DFT results

SCAN run on VCr in Pm-3m, no. 221 finished: cell volume = 24.04 Å³, number of formula units Z = 1
GGA-PBE run on Fe3CoNi2Sn6 in Cmmm finished: cell volume = 428.5 Å³, number of formula units Z = 2
r²SCAN run on KRuO3 in R-3, no. 148 finished: cell volume (hexagonal axes) = 431.3 Å³, number of atoms in the cell = 30
r2SCANh run on ordered Mg0.0625Zn1.9375OS in C2, no. 5 finished: cell volume (128 atoms) = 1947 Å³